Calculated properties

Q: What does r²SCAN give for Co12 P7 Ta2 (P-6)?
A: The total magnetic moment per atom is 0.4 μB/atom.